With DD-r²SCANH, we obtain for ZnSrBa₂S₄ (No. 10) a computed electronic band gap of 3.17 eV.

Calculations on Sn₂In₂IBr₅ (No. 8) with r²SCAN+SOC yield a computed electronic band gap of 1.67 eV.